Rb₃CuCd₂Cl₉ in #12
functional: r²SCAN+U+rVV10
net magnetic moment: 0.00 μB per formula unit

C14 Laves phase TiFe2 in P63/mmc
functional: rVV10
magnetic moment: 1.06 μB/formula unit

Mn2CoAl in P4mm
functional: PBEsol+SOC
magnetic moment per formula unit: 6.71 μB

FePt₂Ni₉ in #123
functional: r2SCAN
magnetic moment: 10.60 μB per formula unit

SrCa₁₅YCu₃₁O₆₄ in #1
functional: r²SCAN+U
net magnetic moment: 0.00 μB per formula unit

Cs₂Cr₂V₂O₉ in #1
functional: PBE+U
remark: another spin order may be lower
magnetic moment: 6.0 μB per formula unit

Sr2Au2CoO2Se2 in I4/mmm
functional: PBEsol
remark: another spin order may be lower
magnetic moment: 2.34 μB/formula unit

TlCuZn₆Be₆S₁₄ in #146
functional: r2SCAN
magnetic moment: 0.00 μB/formula unit

C15 ZrFe₂ in #227
functional: BLYP
net magnetic moment: 3.18 μB/formula unit

Cu₄HfTe₄ in #215
functional: r2SCAN
net magnetic moment: 0.00 μB/formula unit

BaSrLaAlSe5 in Fmmm
functional: r²SCANh
net magnetic moment per f.u.: 0.00 μ_B

Pb₂TiMnO₆ in #123
functional: PBE
remark: another spin order may be lower
magnetic moment per formula unit: 3.01 μB

Ag2CrO4 in Pnma
functional: HSE06
net magnetic moment: 0.00 μB/formula unit

Cu₂NiF₅ in #63
functional: r²SCAN+U
total magnetic moment: 3.00 μB/formula unit

MoCo in Cmme
functional: r2SCAN
remark: the magnetic order is undecided
net moment: 1.93 μB/formula unit

RbInW2O8 in P-3m1
functional: HSE06
magnetic moment: 0.00 μB per formula unit